Simulation summary

We ran r2SCAN+rVV10 on TlCm5Se8 [#82] and found that its electrons per atom (filled shells, Se 4p) is 4.5 and its band centre from the valence band top (filled shells, Se 4p) is -2.66 eV.

When Sr5Pd2Au [I4/mcm] is calculated with r²SCAN, the absorption of a small sphere in water (400 to 700 nm) is 36 μm²/μm³ and the absorption of a small sphere in water (700 to 1350 nm) is 7.5 μm²/μm³.

We ran r2SCAN+rVV10 on ordered Tl3Te1.5S0.5 [#12] and found that its colour CIELAB (L*) is 76, its colour CIELAB (a*) is -2, its colour CIELAB (b*) is 0.00 and its colour CIELAB (C*) is 2.

We ran r2SCAN+rVV10 on VPt2S3Se3 [P3m1] and found that its lowest optical phonon at the zone centre (negative if imaginary) is -61.75 cm⁻¹.